{"formula": "Ga4Au3NiLa2", "sg": "P-4m2, #115", "xc": "DFT-r2SCAN", "hyperbolic window width [eV]": 0.00, "mean imaginary part of the interband dielectric function from 800 to 2500 nm": 35}
{"formula": "Ca3AgAu2", "sg": "P4/mmm", "xc": "DFT-r2SCAN", "hyperbolic window width [eV]": 0.00, "mean imaginary part of the interband dielectric function from 800 to 2500 nm": 4.2}
{"formula": "Al5Y4Si2", "sg": "P2/m, #10", "xc": "DFT-r2SCAN", "hyperbolic window width [eV]": 0.00, "mean imaginary part of the interband dielectric function from 800 to 2500 nm": 34}
{"formula": "ZrCu", "sg": "Pnma", "xc": "DFT-r2SCAN", "hyperbolic window width [eV]": 0.00, "mean imaginary part of the interband dielectric function from 800 to 2500 nm": 41}
{"formula": "Mo6V5Zr", "sg": "Immm, #71", "xc": "DFT-r2SCAN", "hyperbolic window width [eV]": 0.00, "mean imaginary part of the interband dielectric function from 800 to 2500 nm": 43}
{"formula": "ZnMo4Ti5", "sg": "P4/mmm, #123", "xc": "DFT-r2SCAN", "hyperbolic window width [eV]": 0.00, "mean imaginary part of the interband dielectric function from 800 to 2500 nm": 44}
{"formula": "CuIr4Ca2Ge3", "sg": "P-4m2, #115", "xc": "DFT-r2SCAN", "hyperbolic window width [eV]": 0.00, "mean imaginary part of the interband dielectric function from 800 to 2500 nm": 37}
{"formula": "NiNbZr", "sg": "P21/m, #11", "xc": "DFT-r2SCAN", "hyperbolic window width [eV]": 0.00, "mean imaginary part of the interband dielectric function from 800 to 2500 nm": 53}
{"formula": "GaIn5", "sg": "Cmmm, #65", "xc": "DFT-r2SCAN", "hyperbolic window width [eV]": 0.00, "mean imaginary part of the interband dielectric function from 800 to 2500 nm": 43}
{"formula": "Zr2PS", "sg": "R3m, #160", "xc": "DFT-r2SCAN", "hyperbolic window width [eV]": 0.00, "mean imaginary part of the interband dielectric function from 800 to 2500 nm": 33}
{"formula": "Y2Pd3ZnAl4", "sg": "P-4m2", "xc": "DFT-r2SCAN", "hyperbolic window width [eV]": 0.00, "mean imaginary part of the interband dielectric function from 800 to 2500 nm": 36}
{"formula": "AlZn3Cu4Ca2", "sg": "P-4m2, #115", "xc": "DFT-r2SCAN", "hyperbolic window width [eV]": 0.00, "mean imaginary part of the interband dielectric function from 800 to 2500 nm": 45}